Formula & Space group & System & Theory & Remark & Result & observed \\
\hline
Bi2O2(SO4) & C2/c & Ge on Bi's site & the study of a defect (r²SCAN, against HSE06's band edges) & - & defect formation energy for a midgap Fermi level, minimized over the allowed atomic chemical potentials 1.99 eV & - \\
C36 Zn$_2$Mg & - & - & DFT-r2SCAN & - & E$_{form}$ -0.2 eV/atom & Zn2Mg (ε): formation enthalpy = -32.7 kJ/mol \\
orthorhombic strontium hafnate & Pnma, orthorhombic & lanthanum at the strontium position (La$_{Sr}$), defect formation energy minimized over growth conditions & r²SCAN with HSE06 band edges & further charges may be stable & midgap formation energy -1.77 eV & - \\
tetragonal IrBa$_2$O$_4$ & I4/mmm, tetragonal & (001)-plane biaxial strain: -2% & DFT-PBEsol & - & volume per atom 15 Å^3/atom & - \\
orthorhombic Zn$_5$Cu$_6$Ni & Immm, orthorhombic & - & DFT-r2SCAN & - & EFG tensor eigenvalue V$_{zz}$ for Ni -1.99 ×10²¹ V/m²; asymmetry parameter η of the Ni EFG tensor 0.61; Ni quadrupolar coupling magnitude 7.80 MHz; highest-frequency Ni NQR line 4.13 MHz & - \\
orthorhombic strontium monogermanide & Cmcm, orthorhombic & - & DFT-r2SCAN & - & volume per atom 29 Å^3/atom & - \\
rhombohedral Sb$_2$Se$_2$S(0001) & R$\bar{3}$m, rhombohedral & outermost layer Se, subsurface Sb & r²SCAN+rVV10 & - & specific surface energy 0.2 J m-2 & - \\
a-Ta$_{0.36}$Ge$_{0.28}$Zr$_{0.22}$Hf$_{0.14}$O$_{2.18}$ & - & - & r²SCAN with HSE06's shift & a learned potential made the glass & calculated optical band gap E$_g$ from the Tauc plot 4.949 eV; index of refraction at 633 nm 1.997 & - \\
orthorhombic barium hydride & Pnma, orthorhombic & - & DFT-r2SCAN & - & hole effective mass along the b axis 0.99 m0; m$_h$* along c 1.4 m0; hole effective mass along [100] 6.5 m0 & - \\
cubic boron phosphide & F$\bar{4}$3m, cubic & - & DFT-r2SCAN & a coarse k-mesh leaves it low & electronic contribution to the dielectric constant 8.6 & electronic permittivity = 8.2 (zinc-blende) \\
tetragonal Hf$_5$Te$_4$ (110) on a monoclinic bismuth tetratitanate (100) substrate & - & - & r²SCAN+rVV10 & this method failed a lab check: work of separation & interfacial work of separation 0.817 J m-2 & - \\
monoclinic ZrSc$_2$Se$_4$ & C2/m, monoclinic & - & DFT-r2SCAN & - & ω$_p$ 1.15 eV; rms electron group velocity at E$_F$ 2.77 ×10⁵ m/s; electrical resistivity times electron MFP 105 ×10⁻¹⁶ Ω m²; ω$_p$,min 1.06 eV; highest plasma frequency ω$_p$ in any direction 1.29 eV; resistivity–mean free path product along the best axis 84.9 ×10⁻¹⁶ Ω m² & - \\